Calculated properties

According to r2SCAN, In2NbVO8 [Amm2] (1 + 1 superlattice) has a mean nearest-neighbour (NN) distance of niobium for a coordination number of 4 of 1.848 Å.